DFT results

We ran PBEsol+D3 on CuPt-ordered GaAlAs2 and found that its cell volume V (hexagonal axes) is 274.4 Å³ and its number of formula units Z is 3.
We ran PBE on HfSnO4 (No. 65) and found that its volume of the conventional unit cell (12 atoms) is 152.6 Å³.
When GaBr3 (No. 194) is calculated with r2SCAN+D4, the volume of the unit cell (8 atoms) is 269.1 Å³.
We ran PBE on Ti6NiZn (No. 200) and found that its unit cell volume is 124.9 Å³, its number of atoms in the cell is 8 and its volume per atom is 15.62 Å³.
When KNa2Au3As2 (No. 166) is calculated with r2SCANh, the conventional cell volume (hexagonal axes) is 574.6 Å³ and the number of atoms in the cell is 24.
When TiWS4 (No. 8) is calculated with rev-vdW-DF2, the volume of the conventional unit cell (Z = 2) is 219.0 Å³.
We ran GAM on Pt2In2Sn (P-3m1) and found that its unit cell volume is 108.0 Å³, its number of atoms in the cell is 5 and its volume per atom is 21.60 Å³.
When HfZrTiN3 (P3m1) is calculated with r2SCAN, the unit cell volume is 66.43 Å³ and the number of formula units Z is 1.
We ran r2SCAN on CaNi (Pm-3m) and found that its conventional cell volume is 39.66 Å³, its number of atoms in the cell is 2 and its volume per atom is 19.83 Å³.
We ran MACE-MPA-0 (machine-learned potential) on Ti6CrMn5 (Cmmm) and found that its unit cell volume (Z = 2) is 319.6 Å³.
We ran r2SCAN on CoMn2Fe3O8 (No. 8) and found that its volume of the unit cell is 296.8 Å³ and its number of formula units Z is 2.
We ran r2SCAN on SrNiRhCu (No. 160) and found that its cell volume (hexagonal axes) is 235.7 Å³ and its number of atoms in the cell is 12.
When Cd2Pb3S3Se2 (No. 44) is calculated with PET-OMAD-S (machine-learned potential), the unit-cell volume (Z = 2) is 637.0 Å³ and the volume per atom is 31.85 Å³.
When PdPb (No. 221) is calculated with PBEsol, the unit cell volume (Z = 1) is 39.88 Å³ and the volume per atom is 19.94 Å³.
We ran r2SCAN on LaHf2N3 (No. 194) and found that its volume of the unit cell is 163.3 Å³ and its number of formula units Z is 2.
We ran LDA on CsRb2InCl4 (No. 10) and found that its unit cell volume (8 atoms) is 261.1 Å³.
We ran r2SCAN+rVV10 on YInGeS4 (No. 4) and found that its cell volume (Z = 2) is 342.2 Å³.
When Mn2BiTe (No. 139) is calculated with r2SCAN, the unit-cell volume is 501.0 Å³ and the number of atoms in the cell is 16.
When Ba4Zn (No. 87) is calculated with r2SCAN, the cell volume V is 509.2 Å³ and the number of formula units Z is 2.
When YGaTe2 (No. 11) is calculated with r2SCAN+rVV10, the unit-cell volume (8 atoms) is 213.9 Å³.
We ran PET-OMat-S (machine-learned potential) on Co4InAl3 (Pmmm) and found that its unit cell volume is 100.6 Å³, its number of formula units Z is 1 and its volume per atom is 12.58 Å³.
We ran PBE on cubic Laves phase LaNi2 and found that its unit cell volume is 401.4 Å³ and its number of formula units Z is 8.
When Na2CdOF2 (No. 139) is calculated with r2SCAN+rVV10, the conventional cell volume is 444.2 Å³ and the number of atoms in the cell is 36.
We ran PBEsol on Cu2PtNiAl2 (P4mm) and found that its unit-cell volume (Z = 1) is 76.02 Å³.